silver(II) disulfate (AgS2O7) (space group P-1, #2)
functional: r²SCAN
effective density of states in the valence band at 300 K: 2.6e+20 per cm³
separation of the two highest valence bands in the VBM spin channel: 0.41 eV
E_VBM − E_VBM(opposite spin): 0.13 eV